[rev-vdW-DF2] VPtS2Se2 [Pm]: mean distance from the V site to its 6 nearest neighbours = 2.481 Å